Calculated properties

r2SCAN+rVV10 predicts that CaGaSb (space group No. 63) has a volume of the conventional unit cell (Z = 4) of 325.8 Å³ and a volume per atom of 27.15 Å³.

SevenNet-0 (machine-learned potential) predicts that NbRu2Ti (space group Fm-3m) has a unit-cell volume of 247.0 Å³, a number of atoms in the cell of 16 and a volume per atom of 15.44 Å³.

vdW-DF-C09 predicts that HfTi2Ir9 (space group No. 164) has a unit cell volume (12 atoms) of 174.1 Å³ and a volume per atom of 14.51 Å³.

r²SCAN predicts that antifluorite K2Se has a conventional cell volume (12 atoms) of 453.7 Å³.

PET-OMAD-S (machine-learned potential) predicts that La2O3 (space group Pbcn) has a volume of the conventional unit cell of 343.9 Å³ and a number of atoms in the cell of 20.

r²SCAN predicts that Na3SnO3(NH2) (space group No. 2) has a conventional cell volume (Z = 2) of 254.4 Å³.

r²SCAN predicts that Au4Ge3P5 (space group Pc) has a volume of the unit cell of 472.3 Å³, a number of formula units Z of 2 and a volume per atom of 19.68 Å³.

r²SCAN gives Ba2MgAg3 (space group No. 69) a unit cell volume (Z = 8) of 1505 Å³.

r2SCAN+U gives CaMo2O4 (space group Fd-3m) a volume of the conventional unit cell of 764.4 Å³ and a number of formula units Z of 8.

r²SCAN predicts that ZrTc (space group No. 221) has a unit cell volume (2 atoms) of 35.22 Å³.

TM predicts that Sr2IrN2 (space group No. 139) has a unit cell volume of 188.3 Å³ and a number of atoms in the cell of 10.

r²SCAN gives Li2Ga (space group No. 189) (remark: doubtful) a unit cell volume of 141.5 Å³, a number of formula units Z of 3 and a volume per atom of 15.72 Å³.